Q: What does HISS+SOC give for 211 MAX phase AlCZr2?
A: The volume of the unit cell is 137.2 Å³ and the number of formula units Z is 2.

Task: estimate the r2SCAN+U result for NiO6PoRa2 (R-3m, No. 166).
Answer: unit cell volume (hexagonal axes) 925.2 Å³ and number of formula units Z 6